First-principles data

CH5NaO6P2 (P21/c) by r2SCAN+rVV10 => mean electron mass 0.54 m_e
Mg2RuAg (P4/mmm) by r2SCAN meta-GGA => density of states within about 0.4 eV of the Fermi level 0.484 states/eV per atom
CsNaTe (P4/nmm), hole carriers by r2SCAN+SOC => Seebeck coefficient at 900 K (doping 1e+18 per cm³) 689 μV/K, Seebeck coefficient at 900 K (doping 1e+19 per cm³) 491 μV/K, Seebeck coefficient at 900 K (doping 1e+20 per cm³) 300 μV/K, Seebeck coefficient at 900 K (doping 1e+21 per cm³) 150 μV/K
AuBa2La (P4mm) by r2SCAN meta-GGA => absorption of a small sphere in water (400 to 700 nm) 38 μm²/μm³, absorption of a small sphere in water (700 to 1350 nm) 6.8 μm²/μm³